Simulation summary

When BN₆Sc₄Y in P2/m is calculated with PET-MAD-S 1.6 (machine-learned potential), the wavenumber of the lowest-lying optical phonon at the Brillouin zone centre (negative if imaginary) is -647.5 cm^-1. We ran r2SCAN+rVV10 on a vertical HfSe₃/WTeSe heterostructure of monolayers and found that its interface binding energy is 17.32 meV/Å^2, its interfacial distance is 3.518 Å and its interface dipole energy is -0.015 eV. We ran DFT-r2SCAN on the (011) facet of Hg₂Rb in Imma (Hg-terminated, with Hg and Rb beneath) and found that its scalar surface stress ½ Tr f (positive if tensile) is 0.0 N/m. We ran r2SCAN+rVV10 on Ag₂BaCl₆Rb₂ in C2/m and found that its average volume per atom is 32.2 A^3/atom. We ran DFT-r2SCAN on FeNiTa₂ in Amm2 and found that its mean atoms-in-molecules (AIM) charge on Ta is 1.12 e, its mean atoms-in-molecules (AIM) charge on Fe is -1.07 e and its mean atoms-in-molecules (AIM) charge on Ni is -1.16 e. When C₁₆H₁₀ in P2₁/c is calculated with r2SCAN+rVV10, the B/G ratio is 1.93, the longitudinal sound velocity is 3.68 km/s, the transverse speed of sound is 2.04 km/s, the mean sound speed is 2.27 km/s, the T_Debye is 311 K and the κ_ph,min is 0.92 W/m-K. When C₂H₈NBr in P2₁/m is calculated with r2SCAN+rVV10, the energy above the convex hull is 47 meV atom⁻¹, the cohesion energy is 3.73 eV per atom and the density is 1.87 g/cc. When the 121Sb Mössbauer spectrum of NiSb2F8 in C2/c is calculated with DFT-r2SCAN, the Sb Mössbauer shift δ (w.r.t. InSb) is -6.06 mm/s, the Sb quadrupole coupling constant is 15.94 mm/s, the EFG tensor eigenvalue V_zz for Sb is -36.4 ×10²¹ V/m² and the η of the EFG at Sb is 0.06. When CaB2O4 in Pbcn is calculated with DFT-r2SCAN, the Ca phonon band center is 206 cm^-1, the B phonon band center is 914 cm^-1 and the O phonon band center is 525 cm^-1. We ran DFT-r2SCAN on UFe4P12 in Im-3 and found that its average volume per atom is 13.7 A^3/atom. When Ba2CaV2Si4O14 in P1 is calculated with r2SCAN+U, the shear modulus G is 39.0 GPa, the elastic modulus (E) is 100 GPa, the Poisson ratio (ν) is 0.28, the density is 3.95 g/cc, the bulk modulus (K) is 74.5 GPa and the A^U is 1.0. When valence-band holes in monoclinic O₇P₂Si is calculated with r2SCAN + spin-orbit coupling (remark: The holes are so heavy that they may hop rather than move in bands, which the calculation assumes), the thermopower at 600 K for a doping level of 1e+18 cm⁻³ is 805 μV/K, the thermopower at 600 K for a doping level of 1e+19 cm⁻³ is 607 μV/K, the thermopower at 600 K for a doping level of 1e+20 cm⁻³ is 409 μV/K and the thermopower at 600 K for a doping level of 1e+21 cm⁻³ is 214 μV/K. When free carriers (electrons) in Ag₉GaS₆ in P1 is calculated with r2SCAN + spin-orbit coupling (remark: The undoped crystal's own electrons and holes change the coefficient by 10 μV/K or more up to 10¹⁸ per cm³ at 600 K and up to 10¹⁹ at 900 K, and the second set's often at heavier doping and lower temperature too. Those values hang on the gap, and on giving electrons and holes the same relaxation time. r2SCAN usually makes a gap too narrow. HSE06 gives these bands a gap of 0.89 eV), the thermopower at 300 K for a doping level of 1e+18 cm⁻³ is -226 μV/K, the thermopower at 300 K for a doping level of 1e+19 cm⁻³ is -82 μV/K and the thermopower at 300 K for a doping level of 1e+20 cm⁻³ is -26 μV/K. We ran Boltzmann transport at a constant relaxation time (r2SCAN's bands fitted to HSE06's, with spin-orbit coupling) on Ba3Hf2O7 in I4/mmm (temperature: 900, bands: hse06, doping: 19) and found that its CRTA Seebeck coefficient α at n_h = 10¹⁹ cm⁻³ and T = 900 K is 664 μV/K, its hole conductivity effective mass at 900 K and a carrier concentration of 10¹⁹ cm⁻³ is 4.70 mₑ, its N_v*K* (p-type, 10¹⁹ cm⁻³, 900 K) is 1.4, its (S²σ)_max for hole doping (CRTA, τ = 10 fs, T = 900 K) is 41.4 μW/(cm K²), its best-axis power factor S²σ at optimal hole doping at 900 K for a relaxation time of 10 fs is 43.6 μW/(cm K²) and its p-type PF_best/PF_worst at 900 K and the optimal doping for the best axis is 1.1. When MoSe₂Te₆W₃ in P-6m2 (at 300 K) is calculated with r2SCAN+rVV10, the median mean free path (MFP) of heat-conducting phonons is 130 nm, the v_median of heat-carrying phonons is 2.3 km/s and the median τ of heat-carrying phonons is 48 ps. When S₅Sc₄Se in C2/m is calculated with DFT-r2SCAN, the mean onsite force constant of the scandium atoms is 129 N/m, the mean onsite force constant of the selenium atoms is 114 N/m and the mean onsite force constant of the sulfur atoms is 113 N/m. When Pr on the Zn site (Pr_Zn) in S₄SeZn₅ in I-4m2 (site 4e at 0 0 0.4, in the growth that favours it most) is calculated with r2SCAN with HSE06 band edges, the formation energy with the Fermi level at midgap is 1.51 eV. When Cu on the Fe site (Cu_Fe) in Heusler Co₂FeGa (1 in 8) is calculated with DFT-PBEsol, the average DOS within approximately ±0.4 eV of the Fermi level is 0.569 states/eV per atom, the spin polarization near the Fermi level is -14.07 %, the net spin magnetic moment per cell is 35.23 μB and the largest on-site spin moment is 2.757 μB. As measured, SiZr (Pnma) has a formation enthalpy of -37 kcal/mol (FeB type, 298 K). When α-SiZr in Pnma is calculated with DFT-PBEsol, the ΔH_f is -1.03 eV per atom. When CeLaN₄V in Cmcm is calculated with DFT-r2SCAN, the solar absorptance α_s (opaque) is 61 %, the visible light transmittance of a 10 nm film is 35 %, the bandwidth of hyperbolic dispersion is 0.00 eV and the average interband ε₂ between 800 and 2500 nm is 7.3. When Cu2CdSnSe2S2 in C2 is calculated with DFT-r2SCAN, the 11 component of the elastic stiffness tensor in Voigt notation is 95.3 GPa, the 12 component of the elastic stiffness tensor in Voigt notation is 56.4 GPa, the 13 component of the elastic stiffness tensor in Voigt notation is 44.3 GPa, the 22 component of the elastic stiffness tensor in Voigt notation is 85.1 GPa, the 23 component of the elastic stiffness tensor in Voigt notation is 57.2 GPa and the 33 component of the elastic stiffness tensor in Voigt notation is 96.1 GPa. When Ga₆In₂Sn in P-3m1 is calculated with DFT-r2SCAN, the ΔH_f is 0.11 eV per atom. When CdH₆IrLi in F-43m is calculated with N12, the m_h* (harmonic average over directions) is 0.711 mₑ, the VRH shear modulus G is 28.26 GPa, the aggregate Young's modulus Y (VRH) is 74.15 GPa, the elastic stiffness coefficient c11 is 100.8 GPa and the elastic stiffness coefficient c12 is 48.23 GPa. We ran DFT-r2SCAN on Ga₃N₄Sc in Pmc2₁ and found that its density is 5.33 g/cc, its formation energy ΔE_cp relative to the most competing phases is 109 meV atom⁻¹ and its cohesion energy is 4.89 eV per atom.